Calculations on RbLuSe2 (10-14) with a CsH (110) overlayer with r2SCAN+rVV10 yield a work of separation of 0.47 J/m², a shortest distance across of 2.08 Å and an interface dipole of -1.44 eV.

With r2SCAN+rVV10, we obtain for P3121 Te(10-10) on R-3m Sb2Te3(0001) a work of separation of 0.245 J/m², a shortest distance across of 3.41 Å and an interface dipole of 0.0378 eV.

Calculations on InNbO4 (110) with a Na2S5 (011) overlayer with r2SCAN+rVV10 yield a work of separation of 0.456 J/m², a shortest distance across of 2.34 Å and an interface dipole of -0.858 eV.

Calculations on KNdS2 (10-14) with a RbF (100) overlayer with r2SCAN+rVV10 yield a work of separation of 0.33 J/m², a shortest distance across of 2.30 Å and an interface dipole of -2.15 eV.

Calculations on C2/c Pd5B2(100) on C2/c SnNb2O6(100) with r2SCAN+rVV10 (remark: this method failed a lab check: work of separation) yield a work of separation of 1.42 J/m².

Calculations on PdP2O6 (210) with a Sb2Te3 (0001) overlayer with r2SCAN+rVV10 yield a work of separation of 0.720 J/m², a shortest distance across of 2.66 Å and an interface dipole of -2.39 eV.

Calculations on monoclinic HfO2 (111) with a ScAl3 (100) overlayer with r2SCAN+rVV10 (remark: this method failed a lab check: work of separation) yield a work of separation of 1.40 J/m².

With r2SCAN+rVV10, we obtain for Pb2OClF (001) with a SrF2 (110) overlayer a work of separation of 0.388 J/m², a shortest distance across of 2.41 Å and an interface dipole of -0.718 eV.

With r2SCAN+rVV10, we obtain for TiO2 (110) (P4_2/mnm) with a MoSe2 (0001) overlayer a work of separation of 0.314 J/m², a shortest distance across of 3.13 Å and an interface dipole of -0.140 eV.

With r2SCAN+rVV10, we obtain for Fm-3m Cu(111) on Fm-3m Ni(111) a work of separation of 4.25 J/m², a shortest distance across of 2.49 Å and a contact potential of 0.0822 eV.

With r2SCAN+rVV10, we obtain for cubic ZnS (110) with a bcc W (110) overlayer (remark: this method failed a lab check: work of separation) a work of separation of 2.10 J/m².

With r2SCAN+rVV10, we obtain for TlBiS2 (0001) with a MoSi2 (110) overlayer (remark: this method failed a lab check: work of separation) a work of separation of 0.654 J/m².

Calculations on Cu (111) on a Sr-ended orthorhombic perovskite-structured SrZrO3 (101) substrate with r2SCAN+rVV10 (remark: this method failed a lab check: a work of adhesion's change between two substrates) yield a work of separation of 0.980 J/m², a work of adhesion (at most twice the metal's surface energy) of 0.982 J/m² and a contact angle of 118 degrees.

Calculations on NiAl (110) on a cuprite-structured Cu2O (111) substrate with r2SCAN+rVV10 (remark: this method failed its lab check) yield a work of separation of 2.19 J/m², a work of adhesion (at most twice the metal's surface energy) of 2.19 J/m² and a contact angle of 85 degrees.

Calculations on RbHoS2 (0001) with an YGe3 (001) overlayer with r2SCAN+rVV10 (remark: this method failed a lab check: work of separation) yield a work of separation of 0.28 J/m².

Calculations on P4/mmm NbIr(101) on Fm-3m La(111) with r2SCAN+rVV10 yield a work of separation of 3.17 J/m², a shortest distance across of 2.64 Å and a contact potential of 1.02 eV.

With r2SCAN+rVV10, we obtain for SrAu2O4 (110) with a Pt (110) overlayer (remark: this method failed a lab check: work of separation) a work of separation of 2.43 J/m².

Calculations on Mo (110) on a rock salt-structured TaC (001) substrate with r2SCAN+rVV10 yield a work of separation of 3.80 J/m², a work of adhesion (at most twice the metal's surface energy) of 3.80 J/m², a contact angle of 82.6 degrees and a spacing of 1.64 Å.

Calculations on NiO (100) with a Rh (100) overlayer with r2SCAN+rVV10 (remark: this method failed a lab check: work of separation) yield a work of separation of 1.95 J/m².

With r2SCAN+rVV10, we obtain for TbMg (100) with a SrRuO3 (010) overlayer a work of separation of 6.37 J/m², a shortest distance across of 2.32 Å and a contact potential of 1.76 eV.

Calculations on Pd (111) on an In2O3 (110) (bixbyite type) substrate with r2SCAN+rVV10 (remark: this method failed a lab check: a work of adhesion's change between two substrates) yield a work of separation of 1.77 J/m², a work of adhesion (at most twice the metal's surface energy) of 1.77 J/m² and a contact angle of 94 degrees.

With r2SCAN+rVV10, we obtain for cubic GeTe (111) with a V2AlC (0001) overlayer (remark: this method failed a lab check: work of separation) a work of separation of 2.81 J/m².

Calculations on MgWO4 (11-1) with a HgCdTe2 (001) [zincblende (100)] overlayer with r2SCAN+rVV10 yield a work of separation of 0.336 J/m², a shortest distance across of 2.59 Å and an interface dipole of -0.121 eV.

Calculations on P-6m2 MoP(10-10) on Ia-3 In2O3(100) with r2SCAN+rVV10 (remark: this method failed a lab check: work of separation) yield a work of separation of 1.35 J/m².